When orthorhombic perovskite BaTiO3(100)/WSe2(0001), coincidence cell 2 is calculated with r²SCAN+rVV10, the separation work is 0.455 J/m^2, the minimum distance across the interface d_min is 2.95 Å and the interface dipole is 0.358 eV. We ran DFT (r2SCAN) on orthorhombic antiperovskite Sr3SiO (under biaxial strain of -1.2% in the (001) plane) and found that its electron effective mass is 0.17 m₀. When the lithium yttrium vanadium oxide Li4Y3VO8 [#5] is calculated with r²SCAN+U, the Bader partial charge averaged over Li sites is 0.90 e, the Bader partial charge averaged over Y sites is 2.16 e, the Bader partial charge averaged over V sites is 1.94 e and the Bader partial charge averaged over O sites is -1.50 e. We ran SCAN on C32H22Br2O2 [#2] (under 2 GPa) (remark: doubtful) and found that its reciprocal of the direction-averaged inverse hole effective mass is 1.094 m₀. We ran r²SCAN+rVV10 on the thallium indium bromide Tl3In2Br6 [#12] and found that its imaginary part of the interband dielectric function at 3 eV is 2.2 and its imaginary part of the interband dielectric function at 5 eV is 7.2. When the silver iron aluminum oxide Ag2FeAlO4 [#164] is calculated with r²SCAN+U and PBEsol+U, the highest polar longitudinal optical phonon frequency is 768 cm-1. When C16H10Br2F4N6O2 [P-1] is calculated with r²SCAN+rVV10 shifted to the HSE06 gap, the direct absorption onset at α = 1 μm⁻¹ is 4.26 eV, the computed absorption edge offset above Eg is 0.28 eV, the direct absorption onset at α = 10 μm⁻¹ is 5.16 eV, the direct absorption coefficient at 589 nm is 0.00 per μm and the ideal solar cell efficiency for a 0.5 μm thick absorber with direct absorption only is 0.0 %. When the (0001) surface of BaAgZn [P-6m2] (ending in half a plane of Ba over AgZn) is calculated with DFT (r2SCAN), the isotropic part of the surface stress tensor (positive for tension) is 0.5 N/m. When intermetallic Mg6Zn6In [#71] is calculated with DFT (r2SCAN), the imaginary part of the interband dielectric function at 3 eV is 4.9 and the imaginary part of the interband dielectric function at 5 eV is 1.1. We ran hybrid DFT (HSE06) on Rb2Co2RhS4 [Fmmm] and found that its computed smallest direct band-gap energy Eg,dir is 1.63 eV. We ran DFT (r2SCAN) on russellite Bi2WO6 and found that its hole Fröhlich parameter αh is 5.54 and its mean energy of the longitudinal polar phonons is 54 meV. When W3Te4 [P63/m] is calculated with DFT (r2SCAN) (remark: without LO-TO splitting), the highest phonon wavenumber at q = 0 (without LO–TO splitting) is 206 cm-1. We ran DFT (PBEsol) on WSi3C4 [#38] (under biaxial strain of -1.5% in the (001) plane) and found that its minimum optical phonon frequency ω_min at the Γ point (imaginary modes negative) is 120.3 cm-1. We ran DFT (r2SCAN) on intermetallic TiNb2Zn [#99] and found that its single-crystal elastic constant C11 is 202 GPa, its single-crystal elastic constant C12 is 118 GPa, its single-crystal elastic constant C13 is 90.9 GPa, its single-crystal elastic constant C33 is 199 GPa, its single-crystal elastic constant C44 is 38.9 GPa and its single-crystal elastic constant C66 is 67.9 GPa. When the (100) surface of SrIn8 [I4/mmm] (14.7 Å film) is calculated with DFT (r2SCAN), the specific surface energy is 0.4 J/m^2. We ran DFT (r2SCAN) on Hg2(HF2)F4 [#12] and found that its nearest-neighbour H–F distance is 1.14 Å and its nearest-neighbour Hg–F distance is 2.13 Å.